Within DFT-PBE, ThMn12-type Fe₁₂Y (I4/mmm, #139) is found to have a volume of the conventional unit cell of 333.1 Å³, a number of atoms in the cell of 26 and a volume per atom of 12.81 Å³.
hexagonal MoTiS₄ (P-6m2, #187) was studied in r2SCAN+D3(BJ), where its volume of the conventional unit cell (Z = 1) equals 110.6 Å³.
monoclinic LaYSi₂O₇ (C2, #5) was studied in DFT-PBE, where its volume of the conventional unit cell equals 308.9 Å³, its number of atoms in the cell equals 22 and its volume per atom equals 14.04 Å³.
Within PET-OMat-S (machine-learned potential), tetragonal CuRu₉Fe₂ (P4/mmm, #123) is found to have a volume of the conventional unit cell of 158.6 Å³ and a number of formula units Z of 1.
trigonal PbSi₃C₂Ge₂ (P3m1, #156) was studied in GFN1-xTB (tight binding), where its volume of the conventional unit cell equals 136.2 Å³ and its number of atoms in the cell equals 8.
Within DFT-PBEsol, orthorhombic IrSrBaO₄ (Cmmm, #65) is found to have a volume of the conventional unit cell (28 atoms) of 402.3 Å³.
claudetite (As₂O₃) (P2₁/c, #14) was studied in r2SCAN+D4, where its volume of the conventional unit cell equals 303.6 Å³ and its number of atoms in the cell equals 20.
Within RPBE, CaCl2 (Fm-3m) is found to have a volume of the conventional unit cell of 325.0 Å³, a number of atoms in the cell of 12 and a volume per atom of 27.08 Å³.
FeRu3Ga12 (Amm2) was studied in DFT-r2SCAN, where its volume of the conventional unit cell (32 atoms) equals 545.5 Å³ and its volume per atom equals 17.05 Å³.
Lu4Hf3Se12 (C2/m) was studied in r2SCAN+D4, where its volume of the conventional unit cell (38 atoms) equals 1001 Å³.
tetragonal PdPt₂Co (P4/mmm, #123) was studied in OFR2, where its volume of the conventional unit cell equals 55.77 Å³ and its number of atoms in the cell equals 4.
Within PET-OMAD-S (machine-learned potential), cubic Sn₃N₄ (I-43d, #220) is found to have a volume of the conventional unit cell (Z = 4) of 411.1 Å³.
cubic Al₂Np (Fd-3m, #227) was studied in DFT-r2SCAN, where its volume of the conventional unit cell equals 491.6 Å³ and its number of atoms in the cell equals 24.
Within DFT (LDA), hexagonal Ni₃Sb (P6₃/mmc, #194) is found to have a volume of the conventional unit cell of 97.62 Å³ and a number of atoms in the cell of 8.
monoclinic SnAu₂BaSe₂S₂ (C2, #5) was studied in DFT-r2SCAN, where its volume of the conventional unit cell equals 454.7 Å³, its number of formula units Z equals 2 and its volume per atom equals 28.42 Å³.
Within DFT-r2SCAN, Ta3B (Cmcm) is found to have a volume of the conventional unit cell of 234.9 Å³ and a number of atoms in the cell of 16.